DFT (PBEsol) predicts that Y2LuFeO in P4/mmm, #123 (at 15 GPa) has a volume of 17.0 A^3/atom. r2SCAN+SOC predicts that GaVF4 in C2/c, #15 has an orbital magnetic moment of vanadium with spins along the b axis of -0.031 μ_B. r2SCAN meta-GGA gives Ca4Ir8P7 in P2_1/m, #11 an optical reflectivity R at 450 nm of 43 %, an optical reflectivity R at 550 nm of 46 %, an optical reflectivity R at 633 nm of 45 % and an optical reflectivity R at 650 nm of 45 %. r2SCAN meta-GGA predicts that the (100) facet of TaNb4Mn4P4 in I4/m, #87 has a WF of 4.18 eV. MACE-MPA-0 (machine-learned potential) gives In3RhGa2 in Immm, #71 (remark: without LO-TO splitting) an ω_max(Γ) of 175 1/cm. vdW-DF gives SrPbFeBiO6 in F-43m, #216 (remark: not the ground state; doubtful: the result may owe much to the strain of another method's geometry) a DOS near EF (about ±0.2 eV) of 0.241 states/eV per atom, a spin polarisation near the Fermi level of -87.35 % and a maximum atom-resolved spin moment of 2.519 μ_B. r2SCAN meta-GGA gives Zr6CCl14 in Cmce, #64 a zirconium 4d occupation number per atom of 2.7, a carbon 2p occupation number per atom of 3.2, a mean energy of the filled carbon 2p states measured from the valence band edge of -3.32 eV, a chlorine 3p occupation number per atom of 5.4 and a mean energy of the filled chlorine 3p states measured from the valence band edge of -4.17 eV. HSE06 hybrid DFT predicts that diffusion of interstitial fluorine in α-quartz GeO2 (1+ charge state) (remark: this method missed its lab check) has an energy barrier to migration along [0 0 1] of 1.46 eV. r2SCAN meta-GGA predicts that TiMo3Sn2 in P3m1, #156 has a crystal density of 7.35 g/cm^3, an energy relative to the most stable decomposition products of 69 meV atom⁻¹, an energy of cohesion of 4.74 eV atom⁻¹ and an electronic density of states at the Fermi level N(EF) of 0.44 per eV per atom. r2SCAN+rVV10 predicts that YCo5 (10-10) (P6/mmm) on top of Ni2Si (001) (Pnma) has an ideal work of separation (W_sep) of 4.76 J m⁻², a minimum distance across the interface d_min of 2.27 Å and a CPD of 0.05 eV. HSE06 hybrid DFT predicts that the Ta_Zr–Sr_Zr complex in monoclinic ZrO2 (remark: the host may rearrange around Sr_Zr(0)) has a complex binding energy for neutral defects (positive means attraction) of 3.45 eV. r2SCANh gives Ca6CBi2 in Fm-3m a theoretical bandgap of 0.89 eV.